Calculated properties

PBEsol run on As3In6P2Sb [P2/m] finished: unit cell volume = 271.9 Å³, number of formula units Z = 1
r2SCAN run on MoO2Cl2 (molybdenum dichloride dioxide) [R32] finished: unit-cell volume (hexagonal axes) = 1135 Å³, number of atoms in the cell = 45
r2SCAN run on O6PaV2 [P-31m] finished: cell volume V = 104.6 Å³, number of atoms in the cell = 9
r2SCAN run on Cu2GeTe4Zn [Ama2] finished: cell volume V (32 atoms) = 879.0 Å³, volume per atom = 27.47 Å³
PBEsol run on MgYAlPb2 [P3m1] finished: unit cell volume = 133.4 Å³, number of atoms in the cell = 5
LDA run on F2HNa3 [Immm] finished: cell volume V = 142.6 Å³, number of atoms in the cell = 12
r2SCAN run on Ba3O6Sn2Sr [P-3m1] finished: conventional cell volume = 240.6 Å³, number of formula units Z = 1
PBEsol run on CdMg2O8Zn5 [Pm] finished: conventional cell volume = 197.5 Å³, number of atoms in the cell = 16
rev-vdW-DF2 run on AuEr [Pm-3m] finished: cell volume (2 atoms) = 44.18 Å³, volume per atom = 22.09 Å³
r2SCAN run on Rb4Mg4BiAs3 [I4mm] finished: volume of the conventional unit cell = 734.2 Å³, number of atoms in the cell = 24
r2SCAN run on CaCuF6K2 [P4/mmm] finished: cell volume = 150.4 Å³, number of atoms in the cell = 10
r2SCAN run on AuCu4Pd [F-43m] finished: volume of the conventional unit cell = 312.8 Å³, number of formula units Z = 4, volume per atom = 13.03 Å³
GFN1-xTB (tight binding) run on CGe3Si [R3m] finished: volume of the unit cell (hexagonal axes) = 582.6 Å³, number of formula units Z = 6
r²SCAN+rVV10 run on BaPSbZn [P4/nmm] finished: volume of the conventional unit cell = 207.4 Å³, number of atoms in the cell = 8
LDA run on Ba2IrPtBr [P-6m2] finished: cell volume V = 144.1 Å³, number of atoms in the cell = 5
PET-OMat-S (machine-learned potential) run on CrMnTi [I4mm] finished: cell volume V = 76.02 Å³, number of formula units Z = 2, volume per atom = 12.67 Å³
PBEsol run on AgCu2Zn [P4/mmm] finished: volume of the conventional unit cell (4 atoms) = 52.76 Å³, volume per atom = 13.19 Å³
PET-OMat-S (machine-learned potential) run on cubic strontium titanate finished: cell volume = 61.29 Å³, number of formula units Z = 1, volume per atom = 12.26 Å³
r2SCAN run on Co2Sb2TeS [P21] finished: unit-cell volume = 229.0 Å³, number of atoms in the cell = 12
mBEEF run on RbNaCdSe2 [I-4m2] finished: unit cell volume (10 atoms) = 300.8 Å³
r2SCAN run on GeLa18Mn8Sb36 [C2] finished: unit cell volume = 3751 Å³, number of formula units Z = 2
PET-OMat-S (machine-learned potential) run on Ag9FeZn2 [P4/mmm] finished: unit-cell volume (12 atoms) = 203.2 Å³
PBEsol run on NaPrS2 [R-3m] finished: cell volume V (hexagonal axes, 12 atoms) = 281.5 Å³, volume per atom = 23.46 Å³
PBE run on CaF2-type nickel disilicide finished: cell volume V = 163.4 Å³, number of atoms in the cell = 12